Calculated properties

Crystal & Symmetry & Case & Method & Remark & Result \\
\hline
phosphorus pentabromide (PBr$_5$) & Pbcm & - & r2SCAN+rVV10 & - & d$_{NN}$(P–Br) 2.17 Å; shortest Br–Br bond length 3.05 Å \\
LuRbO$_2$ & P6$_3$/mmc & - & DFT-PBEsol & - & static ε$_r$ 15 \\
vanadium monoxide (VO) & Pmmn & - & r2SCAN+U & - & mean coefficient of linear thermal expansion at 1000 K 10.7 ×10⁻⁶ K⁻¹; mean coefficient of linear thermal expansion at 1300 K 10.8 ×10⁻⁶ K⁻¹ \\
Pt$_4$Ba$_2$GeSb$_3$ & P-4m2 & - & DFT-r2SCAN & - & D(E$_F$) with spin-orbit interaction 0.47 per eV per atom \\
SiSn & Fmmm & +1.6% biaxial strain in the (010) plane, other dimensions held & SevenNet-l3i5 (machine-learned potential) & - & energy difference ΔE with respect to the unstrained lattice 6.311 meV atom⁻¹; mean in-plane normal stress in the tension-positive convention 2.095 GPa \\
Cs$_2$UO$_9$P$_2$ & Pmmn & C substitutional on O (C$_{O}$), 2b lattice site, (x, y, z) = (0.25, 0.75, 0.09), growth limit where this defect forms most easily & r2SCAN with HSE06 band edges & further charges may be stable & E$_{form}$ (E$_F$ at midgap) 4.60 eV \\
Al$_3$GaInSb$_5$(11-20) surface & R3m & 4.4 Å thick layer & r2SCAN+SOC & doubtful: it includes the strain energy of another functional's geometry & surface energy σ 0.5 J/m^2 \\
FeLa$_3$SiS$_7$ & P6$_3$ & - & DFT-r2SCAN & - & elastic stiffness constant C$_{11}$ 103 GPa; elastic stiffness constant C$_{12}$ 47.0 GPa; elastic stiffness constant C$_{13}$ 50.6 GPa; elastic stiffness constant C$_{33}$ 89.1 GPa; elastic stiffness constant C$_{44}$ 35.2 GPa \\
Sn$_4$Pd$_2$Ni & C2/m & - & DFT-r2SCAN & - & ε″ (interband, 3 eV) 15; ε″ (interband, 5 eV) 6.3 \\
RbBaC$_2$O$_6$ & C2/c & - & DFT-r2SCAN & - & volume 17 Å³ per atom \\
Fe$_4$WNb & F-43m & - & r2SCAN + spin-orbit coupling & - & orbital contribution to the W magnetic moment with spins oriented along the a axis -0.071 Bohr magnetons; orbital contribution to the Fe magnetic moment with spins oriented along the a axis 0.052 Bohr magnetons \\
LiPaPd2As2 & P-3m1 & - & r2SCAN shifted to the HSE06 gap & - & n$_o$(589 nm) 4.46; refractive index n$_c$ at 589 nm 5.33 \\